Calculated properties

Crystal & Space group & Theory & Result \\
\hline
tetragonal CdO & P42/mnm, #136 & CHGNet 0.3.0 (machine-learned potential) & conventional cell volume 141.7 Å³; number of atoms in the cell 8 \\
trigonal BaCdCu2P2 & P-3m1, #164 & r²SCAN & conventional cell volume (Z = 1) 116.7 Å³ \\
orthorhombic Ru2CuAl3 & Cmmm, #65 & vdW-DF-C09 & conventional cell volume 158.8 Å³; number of formula units Z 2 \\
tetragonal Pb2SnTiO6 & P4mm, #99 & PBEsol & conventional cell volume (Z = 1) 131.7 Å³ \\
rhombohedral ScAlO3 & R-3, #148 & LDA & conventional cell volume (hexagonal axes) 290.2 Å³; number of atoms in the cell 30 \\
trigonal TlAuSnF6 & P3m1, #156 & PBEsol & conventional cell volume 139.5 Å³; number of formula units Z 1 \\
tetragonal CrB & I41/amd, #141 & PBEsol & conventional cell volume 130.0 Å³; number of formula units Z 8 \\
Mg4ZrAg5 & P4/mmm & r²SCAN & conventional cell volume (10 atoms) 183.0 Å³; volume per atom 18.30 Å³ \\